Computed values

At the r2SCAN level, NiHf$_4$C$_2$ in Cmcm shows an electrons per atom (filled shells, Hf 5d) of 2.9, a band centre from the Fermi level (filled shells, Hf 5d) of -2.55 eV, an electrons per atom (filled shells, Ni 3d) of 8.7, a band centre from the Fermi level (filled shells, Ni 3d) of -2.42 eV, an electrons per atom (filled shells, C 2p) of 3.4 and a band centre from the Fermi level (filled shells, C 2p) of -3.15 eV.

According to r2SCAN+U+rVV10, TlFeScCl6 in C2 has an energy of formation of -1.74 eV/atom.

At the r2SCAN level, VBeNaO$_4$ in I$\bar{4}$ shows an energy above hull of 15 meV/atom, a cohesive energy of 5.61 eV/atom and a density of 2.72 g/cm³.

At the r2SCAN+rVV10 shifted to the HSE06 gap level, Cd$_2$TeSe in R3m shows a refractive index at long wavelengths of 2.62, an electronic permittivity of 6.85, a refractive index at 589 nm of 2.78, a birefringence at long wavelengths of 0.011, a birefringence at 589 nm of 0.046 and an onset of direct absorption at 1 per μm of 1.14 eV.

At the HSE06 level, In$_2$Cu$_2$AgAu$_2$ in C2/m (remark: doubtful: it includes the strain energy of another functional's geometry) shows an energy of formation of -0.10 eV/atom.

According to r2SCAN with HSE06 band edges, a Te substitutional on Sb (TeSb) in orthorhombic ZnSb in Pbca (defect formation energy minimized over growth conditions) has a formation energy with Fermi level in mid gap of 1.19 eV.

According to r2SCAN+rVV10, CoTeSe2 in P21/m (at 300 K) has a median speed (heat carriers along the worst direction) of 0.98 km/s and a median lifetime (heat carriers along the worst direction) of 15 ps.

At the r2SCAN level, TmCo2Ge2 in I4/mmm shows a wavelength (dip in reflectance) of 550 nm and a reflectance (dip in reflectance) of 41 %.

According to r2SCAN, Rh4Ge3Sb in Pm has an absorption of a small sphere in water (400 to 700 nm) of 11 μm²/μm³ and an absorption of a small sphere in water (700 to 1350 nm) of 3.7 μm²/μm³.

According to r2SCAN, Al$_5$Fe$_4$W in P4/mmm has a states at the Fermi level per eV per atom of its element (W 5d) of 0.59, a states at the Fermi level per eV per atom of its element (Fe 3d) of 0.56 and a states at the Fermi level per eV per atom of its element (Al 3p) of 0.12.

According to derived from a search for surface states (r2SCAN), MgAg$_2$SiSe$_4$ in Pc has a share of the crystal's semilocal gap that the face keeps of 88 %.

According to r2SCAN, Ga$_2$InGe$_2$ in I4/mmm has an absorption of a small sphere in water (400 to 700 nm) of 6.5 μm²/μm³ and an absorption of a small sphere in water (700 to 1350 nm) of 2.1 μm²/μm³.

According to r2SCAN, Fe$_2$Ca$_2$O$_5$ in Pbam has a mean spins with what they induce (Fe) of 4.6 μB.

At the r2SCAN+rVV10 level, La$_2$SeS in Pmmn shows an energy of formation of -2.36 eV/atom.

According to r2SCAN, MgPtZn in P-6m2 has a width of hyperbolic range of 0.39 eV and a mean interband ε2 from 800 to 2500 nm of 11.

According to r2SCAN+rVV10, a ZnSe(110) [F$\bar{4}$3m]/AlInP$_2$(100) [P$\bar{4}$m2] [zincblende (110)] stack, fit 3 has a work of separation of 0.66 J/m², a shortest distance across of 2.31 Å and an interface dipole of -0.21 eV.

According to r2SCAN, ScCuAl4 in Cmcm has a mean Bader charge (Sc) of 1.44 e, a mean Bader charge (Cu) of -3.25 e and a mean Bader charge (Al) of 0.45 e.

According to RPA@r2SCAN, Rh$_2$Re in Immm has an energy of formation of -0.11 eV/atom.

According to r2SCAN, SrAlPuO6 in P-31c has an electron mass (in the ab plane) of 11 m_e and an electron mass (along c) of 45 m_e.

According to PBEsol, Cu3Au-type Pt$_3$Hf has a lowest optical phonon at the zone centre (negative if imaginary) of 117.8 cm⁻¹.

According to PET-OMat-S+D3(BJ) (machine-learned potential), MgBaPH in P6$_3$mc (remark: without LO-TO splitting) has a top optical phonon of 1141 cm-1.

At the r2SCAN level, HfGeSi in Cmcm shows a wavelength (dip in reflectance) of 520 nm and a reflectance (dip in reflectance) of 50 %.

At the r2SCAN level, InSc$_3$N$_4$ in Pmmm (remark: without LO-TO splitting) shows a top optical phonon of 607 cm-1.

According to r2SCAN, Sn$_5$In$_7$ in Pmm2 has a volume of 26.9 Å³/atom.